DFT results

When LaAuSn (P-6m2) is calculated with DFT-r2SCAN, the theoretical band gap with spin-orbit coupling is 0.00 eV. We ran DFT-r2SCAN on Nb4Mo2Sn3C3 (C2/c) and found that its theoretical band gap with spin-orbit coupling is 0.00 eV. We ran DFT-r2SCAN on Sr2YRh4Sb3 (P-4m2) and found that its theoretical band gap with spin-orbit coupling is 0.00 eV. When Sc6Fe2Te (Immm) is calculated with DFT-r2SCAN, the theoretical band gap with spin-orbit coupling is 0.00 eV. When Ca3Sn2N2 (P2_1/m) is calculated with DFT-HSE06, the theoretical band gap with spin-orbit coupling is 0.00 eV. We ran DFT-HSE06 on Ba2GaSb2 (Ibam) and found that its theoretical band gap with spin-orbit coupling is 0.00 eV. We ran DFT-r2SCAN on Ba2Pd6PtGe (C2/m) and found that its theoretical band gap with spin-orbit coupling is 0.00 eV. When Cu16B15PSe16S16 (P1) is calculated with r²SCANh, the theoretical band gap with spin-orbit coupling is 1.51 eV, the density is 4.95 g/cm³ and the energy above competing phases is 51 meV/atom. We ran HSEsol on Mg31GeTe24S8 (Cmm2) and found that its theoretical band gap with spin-orbit coupling is 1.41 eV, its density is 3.57 g/cm³ and its energy above competing phases is 60 meV/atom. We ran DFT-r2SCAN on CePaSe2 (R-3m) and found that its theoretical band gap with spin-orbit coupling is 0.00 eV. When VRh4Zn2Sn (P4/mmm) is calculated with DFT-r2SCAN, the theoretical band gap with spin-orbit coupling is 0.00 eV. We ran DFT-r2SCAN on BaMgInSn2 (I-4m2) and found that its theoretical band gap with spin-orbit coupling is 0.00 eV. We ran DFT-r2SCAN on PdAu4In2 (Cmmm) and found that its theoretical band gap with spin-orbit coupling is 0.00 eV. We ran r²SCAN+rVV10 on BaEuHgTe3 (Cmcm) and found that its theoretical band gap with spin-orbit coupling is 0.00 eV. We ran DFT-HSE06 on a randomly substituted solid solution of (LaxBi1−x)2Sn2O7 (x = 0.1) (Fd-3m) (remark: The cell didn't keep the structure that is given, since the atoms of one kind of site moved 0.35 Å together, so its values are those of a distorted form) and found that its theoretical band gap with spin-orbit coupling is 3.60 eV and its theoretical least direct gap is 4.50 eV. We ran DFT-r2SCAN on CaAu3Sn3 (P2_1/m) and found that its theoretical band gap with spin-orbit coupling is 0.00 eV.